HSE06 predicts that MoV2C2 in R-3m has a unit cell volume (hexagonal axes, Z = 3) of 157.4 Å³ and a volume per atom of 10.49 Å³. r2SCAN+D3(BJ) gives Hf2ZrSeTe5 in P3m1 a unit cell volume of 267.9 Å³, a number of formula units Z of 1 and a volume per atom of 29.77 Å³. rVV10 gives fluorine (F) in Cmce a unit cell volume (8 atoms) of 108.9 Å³. r2SCAN predicts that Ba3GeO5 in P4/ncc has a unit cell volume (36 atoms) of 628.9 Å³.